We ran PBEsol+DMFT on Pd<sub>2</sub>Ir<sub>3</sub>Ni<sub>2</sub> [R3m, rhombohedral] and found that its electronic specific-heat coefficient γ is 26.334 mJ/(mol K²).
We ran PBEsol+DMFT on a (100)-cut slab of CoPt<sub>2</sub>Ni (t<sub>film</sub> ≈ 9 Å, surface ∥ parent {110}_tet, Sn replacing the outermost Pt) and found that its electronic specific-heat coefficient γ is 58.24 mJ/(mol K²).
When Nb<sub>2</sub>AuC [Cmcm, orthorhombic] is calculated with PBEsol+DMFT, the electronic specific-heat coefficient γ is 5.652 mJ/(mol K²).
We ran PBEsol+DMFT on WCoPt2 [Cmcm] and found that its electronic specific-heat coefficient γ is 19.048 mJ/(mol K²).